Calculated properties

rev-vdW-DF2 gives trigonal B1 Mo1 Se3 (P-3m1) an atomic volume of 19 Å³/atom. DFT (r2SCAN) predicts that monoclinic Cu2 Ga5 Mg5 (C2/m) has a ΔEf of -0.1 eV atom⁻¹. r²SCAN+U gives monoclinic As3 Cu2 Mg3 O12 (C2/c) a minimum arsenic–oxygen bond distance d_min of 1.68 Å, a minimum copper–oxygen bond distance d_min of 1.88 Å and a minimum magnesium–oxygen bond distance d_min of 2.04 Å. DFT (r2SCAN) gives cubic As1 Ni1 Se1 (P2_13) a wavelength of the reflectance dip of 530 nm and a minimum reflectance of the dip of 46 %. r²SCAN+U gives orthorhombic Cu1 Mn1 Ni1 O4 (Imma) a copper 3d occupation number per atom of 9.2, a centre of gravity of the occupied Cu 3d states with respect to the top of the valence band of -3.55 eV, a nickel 3d occupation number per atom of 8.2, a centre of gravity of the occupied Ni 3d states with respect to the top of the valence band of -2.70 eV, a manganese 3d occupation number per atom of 4.8 and a centre of gravity of the occupied Mn 3d states with respect to the top of the valence band of -4.54 eV. DFT (r2SCAN) gives hexagonal Ca1 Cu2 Si1 (P6_3/mmc) a bulk modulus B of 75 GPa. DFT (r2SCAN) predicts that a neutral vacant Ti site in orthorhombic O16 Sn7 Ti1 (Immm) (in the titanium-rich limit) has an E_form of 16.3 eV. r²SCAN+rVV10 with HSE06 band edges gives the tetragonal Ba2ZrO4(001)/tetragonal BaTiO3(100) heterojunction a VBO (film − the substrate) of -0.31 eV and a CBO (film − the substrate) of 1.01 eV.